Simulation summary

| crystal | symmetry | method | frequency of the strongest IR mode [cm-1] | intensity of the strongest infrared line [km/mol] | total IR intensity [km/mol] | highest infrared-active longitudinal optical mode frequency [cm-1] |
|---|---|---|---|---|---|---|
| MgFeGe2O6 | C2/c | r²SCAN+U and HSE06 | 741 | 907 | 5831 | 886 |
| CuFeTeO6 | P42nm | r²SCAN+U and HSE06 | 452 | 2649 | 9302 | 736 |
| Ca₄YO₁₀B₃ | #8 | r2SCAN | 1259 | 3151 | 13443 | 1364 |
| K₄SiO₄ | #14 | r2SCAN | 851 | 660 | 3608 | 919 |